1. Al6 Co1 Si2 (space group P-62m): SevenNet-0 (machine-learned potential) formation enthalpy -0.2 eV/atom
2. HgRhTeO6 (space group C2/c): r2SCAN electron effective mass 2.90 m0